K3Be4(P3O10)(PO4)2 (space group C2) by r2SCAN+rVV10 (remark: without LO-TO splitting) → ω_max(Γ) 1281 1/cm
ScRhH (space group P4/mmm, no. 123) by r2SCAN → ρ(300 K) for 8 nm × 8 nm wire from r2SCAN 5.0 micro-ohm cm
Au5Sn (space group R32) by PBEsol → c-axis resistivity–mean free path product 16.94 10⁻¹⁶ Ω m²
IrAsSe (space group Pca21, no. 29) by r2SCAN+rVV10 → ρ 10.89 g cm⁻³, energy above the lowest-energy combination of other phases -143 meV/atom, cohesive energy per atom 5.08 eV/atom [expt.: IrAsSe (pyrite type, Pa-3): density 10.97 g/cm³ (298 K, X-ray density)]
NbI4Br (space group Pmmn) by a symmetry test for polarity (on r2SCAN+rVV10's structure) → intrinsic ferroelectric switching field Esw 0.0 MV/cm
Mo2NbCN2 (space group I4mm, no. 107) by PBEsol → density of electronic states g(E) within roughly 0.2 eV on either side of the Fermi level 0.528 states/eV per atom, free-carrier plasma energy averaged over all directions 5.135 eV, basal-plane Drude plasma energy ħω_p 6.080 eV, Drude plasma energy ħω_p along the c axis 2.269 eV, directionally averaged resistivity–mean free path product 9.426 10⁻¹⁶ Ω m², ρ0λ within the basal plane 6.793 10⁻¹⁶ Ω m²
VS2, two-dimensional structure, bilayer, parallel stacking, S above subsurface S by PBEsol → density of electronic states g(E) within roughly 0.2 eV on either side of the Fermi level 0.686 states/eV per atom
ThMn2B6 (space group Immm, no. 71) by r2SCAN → ρ 7.97 g cm⁻³, cohesive energy per atom 6.06 eV/atom, density of states at the Fermi level 0.20 per eV per atom